r2SCAN+rVV10 run on AlB2(0001) covered by Ru(0001) finished: work of separation = 4.58 J/m^2, shortest interatomic distance across the interface = 2.40 Å, work function of Ru minus that of AlB2 = 0.724 eV
r2SCAN with HSE06 band edges run on CaCuAs (space group P63/mmc, #194), H_i defect finished: acceptor level (0/-) above Ev = 0.01 eV, acceptor level (0/-) below Ec = 0.51 eV
r2SCAN meta-GGA run on Zr3Rh5 (space group Cmcm, #63), (111)-oriented surface finished: electron work function = 4.39 eV
SevenNet-0 (machine-learned potential) run on Sr3Y4O9 (space group R3, #146) finished: lowest zone-center optical phonon frequency (negative if imaginary) = 69.80 cm^-1
r2SCAN with spin–orbit coupling run on BiMgO3 (space group P21/c), holes finished: Seebeck coefficient at 300 K and a carrier concentration of 1e+18 cm⁻³ = 674 μV K⁻¹, Seebeck coefficient at 300 K and a carrier concentration of 1e+19 cm⁻³ = 476 μV K⁻¹, Seebeck coefficient at 300 K and a carrier concentration of 1e+20 cm⁻³ = 279 μV K⁻¹, Seebeck coefficient at 300 K and a carrier concentration of 1e+21 cm⁻³ = 100 μV K⁻¹
HSE06 with spin–orbit coupling run on BaCeO3 (space group Imma, #74), positive charge carriers (holes) finished: Seebeck coefficient at 900 K and a carrier concentration of 1e+18 cm⁻³ = 794 μV K⁻¹, Seebeck coefficient at 900 K and a carrier concentration of 1e+19 cm⁻³ = 596 μV K⁻¹, Seebeck coefficient at 900 K and a carrier concentration of 1e+20 cm⁻³ = 401 μV K⁻¹, Seebeck coefficient at 900 K and a carrier concentration of 1e+21 cm⁻³ = 223 μV K⁻¹
r2SCAN meta-GGA run on Y2AuH4 (space group I4/mmm, #139) finished: volume = 12.0 A^3/atom
r2SCAN+rVV10 with HSE06 band edges run on F-43m InAs(111)A on R-3m Sb2Te3(0001) finished: hole barrier from InAs into Sb2Te3 = 0.434 eV, electron barrier from Sb2Te3 into InAs = 0.513 eV
r2SCAN+rVV10 shifted to the HSE06 gap run on K3La3UTe8 (space group R-3m, #166) finished: α_direct at λ = 589 nm = 2.3 per μm, maximum theoretical PV efficiency for a 0.5-micrometer-thick absorber (direct absorption only) = 16.5 %
r2SCAN shifted to the HSE06 gap run on GeO2 (space group I-42d, #122) finished: direct-transition absorption onset at α = 1 × 10⁴ cm⁻¹ = 6.10 eV, calculated blueshift of the absorption onset from the bandgap = 0.32 eV, direct-transition absorption onset at α = 10 × 10⁴ cm⁻¹ = 6.46 eV, α_direct at λ = 589 nm = 0.00 per μm, maximum theoretical PV efficiency for a 0.5-micrometer-thick absorber (direct absorption only) = 0.0 %
r2SCAN meta-GGA run on Ru4Rh3Pt2 (space group C2/m) finished: volume = 13.9 A^3/atom
HSE06 hybrid DFT run on WMoTiC3 (space group P-6, #174) finished: volume = 10.3 A^3/atom